Co$_2$RuFeY$_4$ [Pm, no. 6], +0.75% biaxial strain in the (010) plane by PBEsol -> density of states within about 0.2 eV of the Fermi energy 0.988 states/eV per atom, electron spin polarization in an energy window around E$_F$ -32.94 %, largest atomic spin magnetic moment 1.306 μB, strain energy 0.951 meV per atom, average in-plane stress (σ$_{xx}$ + σ$_{yy}$)/2 (tensile > 0) 0.962 GPa
copper aluminum telluride (CuAlTe$_2$) [Pm, no. 6] by r2SCAN+SOC (remark: The undoped crystal's own electrons and holes change the coefficient by 10 μV/K or more up to 10¹⁸ per cm³ at 900 K, and the second set's often at heavier doping and lower temperature too. Those values hang on the gap, and on giving electrons and holes the same relaxation time. r2SCAN usually makes a gap too narrow. HSE06 gives these bands a gap of 1.30 eV) -> ratio of electrical conductivity to relaxation time along the highest-conductivity axis at 600 K without doping 0.00059 ×10¹⁸ per Ω m s, ratio of electrical conductivity to relaxation time along the highest-conductivity axis at 900 K without doping 0.026 ×10¹⁸ per Ω m s, undoped electrical conductivity over relaxation time along the second principal axis at 600 K 0.00041 ×10¹⁸ per Ω m s, undoped electrical conductivity over relaxation time along the second principal axis at 900 K 0.019 ×10¹⁸ per Ω m s, smallest principal value of intrinsic σ/τ at 600 K 0.00027 ×10¹⁸ per Ω m s, smallest principal value of intrinsic σ/τ at 900 K 0.012 ×10¹⁸ per Ω m s
ordered Cd$_{0.2}$Hg$_{0.8}$S$_{0.2}$Se$_{0.8}$ [I$\bar{4}$m2, no. 119] by PBEsol -> wavenumber of the lowest-lying optical phonon at the Brillouin zone centre (negative if imaginary) 19.55 cm-1
InTi$_4$SiC$_2$ [P$\bar{6}$m2, no. 187] by r2SCAN (remark: metallic, and in good metals electrons carry most of the heat) -> electronic contribution to the thermal conductivity at room temperature (Wiedemann–Franz law) 33 W m⁻¹ K⁻¹, K/G 1.33, longitudinal speed of sound 7.58 km/s, transverse speed of sound 4.64 km/s, average sound speed v$_{avg}$ 5.12 km/s, Θ$_D$ 634 K, glass limit of κ$_{lat}$ 1.6 W m⁻¹ K⁻¹
WYAs$_3$ [P2$_1$/m, no. 11] by PBEsol -> V/N 29.3 Å3/atom
ordered Hf$_{0.75}$Zr$_{0.25}$O$_2$ [P1, no. 1] by r2SCAN (remark: signs depend on the cell's orientation) -> electro-optical coefficient r11 -0.24 pm/V, electro-optical coefficient r13 0.23 pm/V, electro-optical coefficient r63 -0.17 pm/V, electro-optical coefficient r51 0.16 pm/V, electro-optical coefficient r21 -0.13 pm/V, electro-optical coefficient r41 -0.12 pm/V
VFeRbSe$_3$ [P2$_1$/m, no. 11] by r2SCAN -> average partial charge on rubidium by Bader partitioning 0.81 e, average partial charge on iron by Bader partitioning 0.78 e, average partial charge on vanadium by Bader partitioning 1.40 e, average partial charge on selenium by Bader partitioning -1.00 e
Ga$_2$AuNb [P4/mmm, no. 123] by r2SCAN -> average partial charge on niobium by Bader partitioning 0.95 e, average partial charge on gold by Bader partitioning -1.04 e, average partial charge on gallium by Bader partitioning 0.05 e
RhCo$_2$Sr$_3$O$_9$ [C2, no. 5] by r2SCAN+U -> pressure coefficient of the band gap dE_g/dP 3.2 meV/GPa, calculated volume deformation potential of the band gap a$_V$ -0.46 eV, calculated logarithmic volume derivative of the minimum direct bandgap 0.04 eV, normalized volume derivative of the magnetic moment, (V/M)(dM/dV) 0.26, bulk modulus under hydrostatic loading 142 GPa
stannous oxide (SnO) [Pmn2$_1$, no. 31], -1.5% biaxial strain in the (100) plane, other dimensions held by rev-vdW-DF2 -> m$_h$* (harmonic average over directions) 0.916 m_0, strain energy 1.528 meV per atom, average in-plane stress (σ$_{xx}$ + σ$_{yy}$)/2 (tensile > 0) -0.609 GPa
Ni$_9$ScSr$_2$ [R$\bar{3}$m, no. 166] by r2SCAN -> spontaneous magnetization 0.18 T, spin polarisation at the Fermi level -46 %
BaLaCuTe2S [Cmcm] by r2SCAN+rVV10 (remark: has imaginary modes) -> phonon ω$_{min}$ (imaginary modes negative) -34 cm-1, maximum phonon wavenumber 286 cm-1